Formula  Space group  Case  Functional  Remark  Result
tetragonal Co<sub>5</sub>Ta<sub>4</sub>As<sub>5</sub>  I-4  N incorporated on the As sublattice, 8g site at (0.09, 0.21, 0.75)  r2SCAN with HSE06 band edges  -  transition level above valence band (+1/0) 0.78 eV; transition level below conduction band (+1/0) 1.11 eV; transition level above valence band (0/-2) 1.28 eV; transition level below conduction band (0/-2) 0.60 eV
trigonal CuBaLiF<sub>6</sub>  P312  -  r2SCAN  -  largest spin moment within a sphere 1.22 μB
monoclinic Be<sub>2</sub>Na<sub>2</sub>F<sub>7</sub>  C2/m  -  r2SCAN  -  other spins edge below the valence band top 0.03 eV; other spins edge above the conduction band bottom 6.92 eV
monoclinic PuHgO<sub>4</sub>  P2<sub>1</sub>/c  -  HSE06  -  calculated band gap 2.41 eV
diamond-cubic germanium  -  Au diffusing interstitially, singly positive  RPA+ on HSE06's orbitals  The program warned of gap_may_close  migration barrier (in all three dimensions) 0.18 eV
C15 Pt<sub>2</sub>La  Fd-3m  -  optB88-vdW  -  formation energy -1.12 eV/atom
Ba2GeAs2  P21/c  interstitial H, in the growth that favours it most  r2SCAN+rVV10 with HSE06 band edges  -  formation energy with Fermi level in mid gap 1.29 eV
orthorhombic FeB (110)/orthorhombic Sr<sub>3</sub>As<sub>4</sub> (110)  -  -  r2SCAN+rVV10  -  shortest distance across 2.05 Å; interface dipole 2.54 eV
Cu2 Li1 P2 Tb1(0001)  P-3m1, #164  -  r2SCAN  on (0001), N next to Cu and Li, H to P  energy of NH3's fragments side by side in r2SCAN 0.46 eV
trigonal FrK<sub>2</sub>ScP<sub>2</sub>O<sub>8</sub>  P-3m1  -  r2SCAN  -  field gradient Vzz (Fr) -0.112 ×10²¹ V/m²; field gradient's asymmetry (Fr) 0.00; field gradient Vzz (K) 0.51 ×10²¹ V/m²; field gradient's asymmetry (K) 0.00; quadrupole coupling size (K) 0.737 MHz; highest NQR line (K) 0.368 MHz
trigonal Cd<sub>2</sub>Ba<sub>2</sub>O<sub>2</sub>SeTe  P3m1  -  r2SCAN  -  static dielectric constant 11.4
monoclinic WInLiF<sub>6</sub>  C2/c  -  r2SCAN+U  -  calculated band gap 2.26 eV